Calculated properties

GFN1-xTB (tight binding) predicts that ordered InP0.25As0.75 [#38] has a volume of the unit cell (16 atoms) of 442.4 Å³.